Q: What does r²SCAN give for orthorhombic BiPd5Mg6 [Immm, #71]?
A: The worst-axis ρ0λ is 16.4 ×10⁻¹⁶ Ω m².

Task: estimate the r²SCAN result for hexagonal Ti5Si [P-62m, #189].
Answer: bulk modulus B0 130 GPa

Q: What does r2SCAN shifted to the HSE06 gap with spin–orbit coupling give for trigonal SnPbRb2Sb2 [P3m1, #156]?
A: The ordinary-ray index of refraction at a wavelength of 589 nm is 3.99 and the real part of the refractive index for E ∥ c at 589 nm is 2.92.

Q: What does DD-RSH-CAM give for cubic C [Fd-3m, #227] (on the r2SCAN structure)?
A: The calculated minimum direct band gap is 7.44 eV.
In experiments on it, the smallest direct gap is 7.4 eV (diamond, single crystal, 300 K, type IIa, optical).

Q: What does HSE06 with spin–orbit coupling give for holes in the valence band of rhombohedral Bi2BaO4 [R-3m, #166]?
A: The absolute Seebeck coefficient S(T = 300 K) at doping level N = 1e+18 cm⁻³ is 600 μV/K, the absolute Seebeck coefficient S(T = 300 K) at doping level N = 1e+19 cm⁻³ is 402 μV/K, the absolute Seebeck coefficient S(T = 300 K) at doping level N = 1e+20 cm⁻³ is 205 μV/K and the absolute Seebeck coefficient S(T = 300 K) at doping level N = 1e+21 cm⁻³ is 60 μV/K.

Q: What does r²SCAN give for triclinic GaRbBrCl2 [P1, #1]?
A: The static εr is 5.3.

Q: What does r2SCAN+U give for Sr2MnNbO6 [I4/m]?
A: The average volume per atom is 12.5 A^3/atom.

Q: What does r2SCAN with spin–orbit coupling give for electrons in the conduction band of cubic In2Ge2O7 [Fd-3m, #227]?
A: The maximum S²σ/τ at 300 K is 1.9 ×10¹⁰ W/(m K² s), the maximum S²σ/τ at 600 K is 5.3 ×10¹⁰ W/(m K² s) and the maximum S²σ/τ at 900 K is 9.6 ×10¹⁰ W/(m K² s).

Task: estimate the r2SCAN's bands with HSE06+D3's correction to the gap (with spin-orbit coupling) result for CdI2-type SiS2 (temperature: 600, carriers: holes, doping: 19).
Answer: bandgap calculated with spin–orbit coupling (SOC) 2.22 eV

Q: What does r2SCAN+rVV10 give for Sr3Ca2Bi4 [P21/c]?
A: The average volume per atom is 34.8 A^3/atom.

Task: estimate the r²SCAN result for LiHf2ZrN4 [P4/mmm].
Answer: mass per unit volume 9.50 g/cm3, decomposition energy (negative if stable) 58 meV per atom, energy of cohesion 6.66 eV per atom and DOS at EF 0.12 per eV per atom

Task: estimate the PBEsol result for tetragonal W2SO5 [P4mm, #99].
Answer: formation enthalpy -1.79 eV per atom

Q: What does r2SCAN+U give for a triclinic Cr7P6O24(010) slab [P-1, #2] (O (out of CrO3) termination above CrO2 (out of CrO3) and P, from the bulk band edges)?
A: The VBM depth below vacuum is 4.72 eV.

Task: estimate the r²SCAN result for tetragonal Mg2CaSbN [P4/mmm, #123] (at 300 K).
Answer: lattice component of thermal conductivity (κl) 5.6 W m⁻¹ K⁻¹, isotopically pure lattice thermal conductivity 5.7 W m⁻¹ K⁻¹, κ_lat (grain size 100 nm) 4.2 W m⁻¹ K⁻¹, lattice thermal diffusivity 2.8 mm²/s, constant-volume heat capacity 1.97 MJ/(m³ K) and mode-heat-capacity-weighted average anharmonic linewidth as a percentage of frequency 2.6

Q: What does r²SCAN give for orthorhombic EuOHAt [Pnma, #62]?
A: The energy above the convex hull is 0.0 meV per atom, the mass per unit volume is 6.88 g/cm3 and the ΔHf (incl. SOC) is -1.821 eV per atom.

Q: What does r²SCAN give for tetragonal Zn5Cu4Ir [P4/mmm, #123]?
A: The average volume per atom is 12.7 A^3/atom.